Computed values

monoclinic Pt1 Te5 Ti1 Y1 (P2₁/m, no. 11)
functional: r2SCAN+rVV10
remark: the magnetic order is undecided
magnetic moment per formula unit: 0.07 μB

MnFeCo (I4mm)
functional: DFT (PBEsol)
remark: doubtful
net magnetic moment: 1.25 μB/formula unit